DFT results

Hg7Cu (Fmmm) by GGA-PBEsol -> unit cell volume 685.9 Å³, number of atoms in the cell 32
CaYLi2Sn2 (P-3m1) by PET-OMat-S (machine-learned potential) -> unit cell volume 147.0 Å³, number of atoms in the cell 6
Ra3Sr3S2O4 (P-1) by SCAN+rVV10 -> unit-cell volume 286.4 Å³, number of formula units Z 1
TiMo5Al2 (P-4m2) by r²SCAN -> unit cell volume 122.0 Å³, number of atoms in the cell 8
SrMg2As2O8 (R-3) by r2SCAN+D3(BJ) -> unit cell volume (hexagonal axes, Z = 3) 462.7 Å³
rock-salt CaS by GGA-PBE -> volume of the unit cell (Z = 4) 187.6 Å³, volume per atom 23.45 Å³
Ca3Ni7Sn2 (R-3m) by r²SCAN -> unit cell volume (hexagonal axes) 594.0 Å³, number of formula units Z 3
SrCaRh2Zn (Imm2) by MS-PBEl -> volume of the conventional unit cell (Z = 2) 218.2 Å³
Lu2Ti2O5Se2 (R3m) by r²SCAN -> unit cell volume (hexagonal axes, Z = 3) 519.1 Å³
InAlP2 (P3m1) by PET-OMat-S (machine-learned potential) -> unit cell volume 188.2 Å³, number of formula units Z 2
ZrSiC2 (P63mc) by GGA-PBEsol -> cell volume V (8 atoms) 104.8 Å³
RaMnO2 (P3121) by r2SCAN+U -> unit cell volume (Z = 3) 221.5 Å³, volume per atom 18.46 Å³
ZnAl2O4 spinel by rigid-ion Morse (force field) -> unit cell volume 522.1 Å³, number of formula units Z 8
In2AsPS6 (Pmmn) by r²SCAN -> unit cell volume (Z = 2) 508.7 Å³, volume per atom 25.43 Å³
Cs2BiReO6 (P3m1) by r²SCAN -> unit cell volume (Z = 1) 254.9 Å³
hexagonal GeSb4Te7 by vdW-DF -> unit cell volume 422.7 Å³, number of atoms in the cell 12, volume per atom 35.22 Å³
AuAg2In2 (Fmm2) by GGA-PBEsol -> unit-cell volume (Z = 4) 386.8 Å³
Na2PbF2I4 (I4/mmm) by r²SCAN -> unit cell volume 566.3 Å³, number of atoms in the cell 18
V5WRu6 (P2/m) by r²SCAN -> unit cell volume 163.9 Å³, number of formula units Z 1
Be3Zn5S5Se3 (P3m1) by PET-OMat-S+D3(BJ) (machine-learned potential) -> unit-cell volume (Z = 1) 296.3 Å³
LiSc3Se4 (I4/mmm) by r2SCAN+rVV10 -> cell volume V (Z = 2) 319.0 Å³, volume per atom 19.94 Å³
SiSn (R-3m) by LDA -> unit-cell volume (hexagonal axes, 12 atoms) 312.6 Å³
CaAg4P2 (R-3m) by MACE-MPA-0 (machine-learned potential) -> cell volume V (hexagonal axes, Z = 3) 401.3 Å³
MnNiPt3 (Cmcm) by r²SCAN -> cell volume (Z = 4) 282.8 Å³
InNiVBr6 (P312) by GGA-PBEsol (remark: not the ground state) -> unit cell volume (Z = 1) 245.7 Å³
WMo2B2 (P4/mbm) by r²SCAN -> unit cell volume (Z = 2) 114.1 Å³
NiAl4Si (P4/mmm) by GGA-PBEsol -> unit cell volume (6 atoms) 97.40 Å³
tetragonal scheelite BiVO4 by optB86b-vdW -> cell volume V 307.4 Å³, number of formula units Z 4
ThAs (Fm-3m) by r2SCAN+rVV10 -> unit-cell volume 215.4 Å³, number of atoms in the cell 8, volume per atom 26.93 Å³
Mg2Sc2Cu4B (I4/mmm) by PET-OMat-S (machine-learned potential) -> unit-cell volume (Z = 2) 278.9 Å³, volume per atom 15.49 Å³
InGa2Al3Sb6 (Cm) by GGA-PBEsol -> cell volume V 717.8 Å³, number of atoms in the cell 24, volume per atom 29.91 Å³
LiHfPtTl (F-43m) by LAK -> volume of the unit cell 286.5 Å³, number of atoms in the cell 16, volume per atom 17.91 Å³